First-principles data

At the DD-r2SCANH level, a P-on-Se substitution (P(Se)) (site 1 of 3) in ZrSn4S7Se3 in P3m1, trigonal (substituted fraction x = 1/9) shows a theoretical occupied-unoccupied gap of 0.000 eV.